DFT results

Within r2SCAN, Y3O3Te [R-3] is found to have a ⟨q_Bader⟩(Y) of 1.97 e, a ⟨q_Bader⟩(O) of -1.47 e and a ⟨q_Bader⟩(Te) of -1.39 e.
NdRuSi3 [I4mm] was studied in r2SCAN, where its ⟨q_Bader⟩(Nd) equals 1.57 e, its ⟨q_Bader⟩(Ru) equals -1.52 e and its ⟨q_Bader⟩(Si) equals -0.02 e.
CsCe2S6 [Amm2] was studied in r2SCAN+rVV10, where its ⟨q_Bader⟩(Cs) equals 0.83 e, its ⟨q_Bader⟩(Ce) equals 1.92 e and its ⟨q_Bader⟩(S) equals -0.78 e.
RbCu2VS4 [Ama2] was studied in r2SCAN, where its ⟨q_Bader⟩(Rb) equals 0.86 e, its ⟨q_Bader⟩(Cu) equals 0.53 e, its ⟨q_Bader⟩(V) equals 1.53 e and its ⟨q_Bader⟩(S) equals -0.86 e.
Li3BaCrN3 [R-3] was studied in r2SCAN, where its ⟨q_Bader⟩(Li) equals 0.86 e, its ⟨q_Bader⟩(Ba) equals 1.34 e, its ⟨q_Bader⟩(Cr) equals 1.23 e and its ⟨q_Bader⟩(N) equals -1.72 e.
Ba2CaCu2MoO8 [P4/mmm] was studied in r2SCAN+U, where its ⟨q_Bader⟩(Ba) equals 1.59 e, its ⟨q_Bader⟩(Ca) equals 1.58 e, its ⟨q_Bader⟩(Cu) equals 1.07 e, its ⟨q_Bader⟩(Mo) equals 2.86 e and its ⟨q_Bader⟩(O) equals -1.22 e.
Ca4Mn3RuSi4 [P-4m2] was studied in r2SCAN, where its ⟨q_Bader⟩(Ca) equals 1.34 e, its ⟨q_Bader⟩(Mn) equals 0.37 e, its ⟨q_Bader⟩(Ru) equals -1.04 e and its ⟨q_Bader⟩(Si) equals -1.36 e.
Within r2SCAN, SrAgGa3 [I-4m2] is found to have a ⟨q_Bader⟩(Sr) of 1.38 e, a ⟨q_Bader⟩(Ag) of -0.52 e and a ⟨q_Bader⟩(Ga) of -0.29 e.
Within r2SCAN, Ni3RhAl4 [P4/mmm] is found to have a ⟨q_Bader⟩(Ni) of -1.82 e, a ⟨q_Bader⟩(Rh) of -2.21 e and a ⟨q_Bader⟩(Al) of 1.92 e.
Within r2SCAN, NiRuGe [Cm] is found to have a ⟨q_Bader⟩(Ni) of -0.01 e, a ⟨q_Bader⟩(Ru) of -0.27 e and a ⟨q_Bader⟩(Ge) of 0.28 e.
LaYAu2 [P4/mmm] was studied in r2SCAN, where its ⟨q_Bader⟩(La) equals 1.50 e, its ⟨q_Bader⟩(Y) equals 1.72 e and its ⟨q_Bader⟩(Au) equals -1.61 e.
Ti2MnNiPt2Al2 [P-4m2] was studied in r2SCAN, where its ⟨q_Bader⟩(Ti) equals 1.49 e, its ⟨q_Bader⟩(Mn) equals -0.49 e, its ⟨q_Bader⟩(Ni) equals -0.83 e, its ⟨q_Bader⟩(Pt) equals -2.70 e and its ⟨q_Bader⟩(Al) equals 1.87 e.
Within r2SCAN+rVV10, CoNb2Se6 [C2/m] is found to have a ⟨q_Bader⟩(Co) of 0.49 e, a ⟨q_Bader⟩(Nb) of 1.64 e and a ⟨q_Bader⟩(Se) of -0.63 e.
KNaHfS3 [C2/m] was studied in r2SCAN, where its ⟨q_Bader⟩(K) equals 0.80 e, its ⟨q_Bader⟩(Na) equals 0.86 e, its ⟨q_Bader⟩(Hf) equals 2.29 e and its ⟨q_Bader⟩(S) equals -1.32 e.
Zr3Fe [Immm] was studied in r2SCAN, where its ⟨q_Bader⟩(Zr) equals 0.58 e and its ⟨q_Bader⟩(Fe) equals -1.73 e.
Within r2SCAN+rVV10, ordered YAgTe1.5S0.5 [Cm] is found to have a ⟨q_Bader⟩(Ag) of 0.16 e, a ⟨q_Bader⟩(Y) of 1.91 e, a ⟨q_Bader⟩(Te) of -0.96 e and a ⟨q_Bader⟩(S) of -1.26 e.
CsAgPuSe3 [Cmcm] was studied in r2SCAN+rVV10, where its ⟨q_Bader⟩(Cs) equals 0.80 e, its ⟨q_Bader⟩(Ag) equals 0.19 e, its ⟨q_Bader⟩(Pu) equals 1.80 e and its ⟨q_Bader⟩(Se) equals -0.93 e.
Within r2SCAN, Nb4CoNi [I422] is found to have a ⟨q_Bader⟩(Nb) of 0.59 e, a ⟨q_Bader⟩(Co) of -1.15 e and a ⟨q_Bader⟩(Ni) of -1.21 e.
Within r2SCAN, RhIr3 [Cmmm] is found to have a ⟨q_Bader⟩(Rh) of 0.15 e and a ⟨q_Bader⟩(Ir) of -0.05 e.
K3SrNi2F9 [P-3m1] was studied in r2SCAN+U, where its ⟨q_Bader⟩(K) equals 0.90 e, its ⟨q_Bader⟩(Sr) equals 1.69 e, its ⟨q_Bader⟩(Ni) equals 1.49 e and its ⟨q_Bader⟩(F) equals -0.82 e.
BiPt3O6 [Cmmm] was studied in r2SCAN, where its ⟨q_Bader⟩(Bi) equals 1.95 e, its ⟨q_Bader⟩(Pt) equals 1.27 e and its ⟨q_Bader⟩(O) equals -0.96 e.
Pd7Bi2Te2 [C2/m] was studied in r2SCAN, where its ⟨q_Bader⟩(Pd) equals -0.22 e, its ⟨q_Bader⟩(Bi) equals 0.64 e and its ⟨q_Bader⟩(Te) equals 0.13 e.
Ba2AgZn6Al [C2/m] was studied in r2SCAN, where its ⟨q_Bader⟩(Ba) equals 1.21 e, its ⟨q_Bader⟩(Ag) equals -0.68 e, its ⟨q_Bader⟩(Zn) equals -0.41 e and its ⟨q_Bader⟩(Al) equals 0.72 e.
Within r2SCAN+rVV10, TlCuSnCl6 [P-31c] is found to have a ⟨q_Bader⟩(Tl) of 0.79 e, a ⟨q_Bader⟩(Cu) of 0.74 e, a ⟨q_Bader⟩(Sn) of 2.09 e and a ⟨q_Bader⟩(Cl) of -0.60 e.